Formula & Symmetry & Method & Result \\
\hline
Lu2CuGe4O12 & P-1, triclinic & r2SCAN+U & cell volume 244.9 Å³; number of formula units Z 1 \\
K4I2BrCl & I4/mmm & GGA-PBEsol & unit-cell volume (16 atoms) 535.9 Å³ \\
Ga2BP3 & Imm2, orthorhombic & HSE06 & volume of the conventional unit cell (12 atoms) 204.2 Å³; volume per atom 17.02 Å³ \\
In3GaN2As2 & Cmm2, orthorhombic & GGA-PBE & unit-cell volume 330.7 Å³; number of formula units Z 2 \\
NaSr2AcTe4 & P2/m & MS-B86bl & unit cell volume (8 atoms) 305.5 Å³ \\
In6HfS8 & Fm-3m, cubic & r²SCAN & conventional cell volume (60 atoms) 1391 Å³ \\
Sn2SiGe5 & Cm, monoclinic & HSE06 & unit cell volume 403.9 Å³; number of formula units Z 2; volume per atom 25.24 Å³ \\
TaMo3 & Fm-3m & WC & conventional cell volume 254.2 Å³; number of formula units Z 4; volume per atom 15.89 Å³ \\